Compound  Space group  Theory  Result
Gd7YO12  I212121  r2SCAN and HSE06  stiffness coefficient c11 209 GPa; stiffness coefficient c12 110 GPa; stiffness coefficient c13 110 GPa; stiffness coefficient c22 208 GPa; stiffness coefficient c23 110 GPa; stiffness coefficient c33 209 GPa
SrPtCu2  R3m  DFT (r2SCAN)  reflectivity (450 nm) 46 %; reflectivity (550 nm) 48 %; reflectivity (633 nm) 46 %; reflectivity (650 nm) 47 %
MnPd8Zn2  No. 12  DFT (r2SCAN)  stiffness coefficient c46 4.6 GPa
Nb3Au contact on α-Ga2O3(11-20)  -  DFT (r2SCAN)  specific interface energy γ_i -1.86 J/m²